Q: What does DFT-r2SCAN give for RuNiCaB2 (I-4m2)?
A: The superconducting temperature at other mu star (0.10) is 0.00 K and the superconducting temperature at other mu star (0.16) is 0.00 K.

Q: What does DFT-HSE06 give for Zn2AuPd5Ca8 (Fmm2) (ordering with Fmm2 symmetry, 17% of pairs unlike) (remark: doubtful: it includes the strain energy of another functional's geometry)?
A: The energy relative to the Fmm2 order with 33% unlike pairs is -1.256 meV/atom.

Q: What does DFT-PBEsol give for Cd17K2 (R-3m)?
A: The magnetic moment is 0.00 μB/atom.

Q: What does DFT-r2SCAN give for Fe2MoGe3 (Pmc2_1)?
A: The electrons per atom (filled shells, Ge 4p) is 2.8 and the band centre from the Fermi level (filled shells, Ge 4p) is -3.61 eV.

Task: estimate the GFN1-xTB (tight binding) result for AgW6Se8 (R-3) (remark: without LO-TO splitting).
Answer: highest zone-center phonon 293 cm-1

Q: What does PBEsol with spin–orbit coupling give for Au3RhHf2 (P4mm)?
A: The plasma energy (a) is 3.8 eV and the plasma energy (c) is 1.7 eV.

Task: estimate the DFT-r2SCAN result for Cm2MoN4 (Fddd).
Answer: computed band gap 1.13 eV

Task: estimate the DFT-r2SCAN result for RhHgAgCl6 (P-31c).
Answer: computed least direct gap 1.82 eV and computed band gap with spin-orbit coupling 1.66 eV

Task: estimate the DFT-r2SCAN result for BiI3O9 (P2_1/c).
Answer: nearest neighbours (I–O) 1.81 Å and nearest neighbours (Bi–O) 2.39 Å

Q: What does DFT-r2SCAN give for the (101) surface of Ba2MgTeS2 (Pnma)?
A: The surface energy is 0.47 J/m2.

Q: What does DFT-r2SCAN give for MnSiB (P2_1/m)?
A: The density is 5.29 g/cm³, the energy above competing phases is 93 meV/atom, the cohesive energy is 4.92 eV/atom and the states at Fermi level is 0.10 per eV per atom.

Task: estimate the DFT-r2SCAN result for C36 Mg2Th (P6_3/mmc).
Answer: colour CIELAB (L*) 90, colour CIELAB (a*) -2, colour CIELAB (b*) 1 and colour CIELAB (C*) 3